Crystal  Space group  Theory  Result
Ta2VFe2CoSb3  P3m1  DFT (r2SCAN)  volume of the unit cell 152.8 Å³; number of formula units Z 1; volume per atom 16.98 Å³
h-ScN  P63/mmc  r²SCAN+rVV10  volume of the unit cell (4 atoms) 53.70 Å³; volume per atom 13.43 Å³